Simulation summary

We ran DFT (r2SCAN) on niobium(II) sulfide (#187) and found that its net moment per formula unit is 0.00 μB.
We ran r2SCAN+rVV10 on Mn2Sr3O8 (#166) (remark: other calculations of this phase find no net moment) and found that its magnetic moment per formula unit is 4.00 μB.